Calculated properties

compound  symmetry  method  result
rhombohedral cobalt manganese telluride (CoMnTe₆)  R3̄  DFT-r2SCAN  volume of the conventional unit cell (hexagonal axes) 632.2 Å³; number of formula units Z 3
Rb2MoHgF6  Fm-3m  DFT-PBEsol  volume of the conventional unit cell (40 atoms) 883.4 Å³; volume per atom 22.09 Å³
tetragonal Y-Ag compound Y₃Ag  P4/mmm  DFT (LDA)  volume of the conventional unit cell 103.7 Å³; number of atoms in the cell 4
β-SrCN2  R-3m  DFT-HSE06  volume of the conventional unit cell (hexagonal axes) 206.9 Å³; number of formula units Z 3
Zn3PCl3  Pm  r2SCAN+SOC  volume of the conventional unit cell (Z = 1) 168.8 Å³
LaAg  Cmcm  optB88-vdW  volume of the conventional unit cell (8 atoms) 227.7 Å³; volume per atom 28.47 Å³
rhombohedral cesium niobium fluoride (CsNbF₆)  R3̄m  DFT-HSE06  volume of the conventional unit cell (hexagonal axes, Z = 3) 488.9 Å³
WNi2Al  P4/mmm  DFT-PBEsol  volume of the conventional unit cell 49.10 Å³; number of atoms in the cell 4; volume per atom 12.28 Å³
rhombohedral lithium yttrium sulfide (Li₃YS₃)  R3̄  DFT-r2SCAN  volume of the conventional unit cell (hexagonal axes, Z = 6) 811.4 Å³; volume per atom 19.32 Å³
cubic Co-Ti-Ga compound Co₂TiGa  Fm3̄m  DFT-r2SCAN  volume of the conventional unit cell 196.8 Å³; number of formula units Z 4
tetragonal Zr-Nb-Ga compound Zr₂NbGa₂  P4/mbm  DFT-r2SCAN  volume of the conventional unit cell 189.3 Å³; number of atoms in the cell 10
monoclinic ordered NiGe₀.₅Si₀.₅  P2₁  DFT-PBE  volume of the conventional unit cell (8 atoms) 99.56 Å³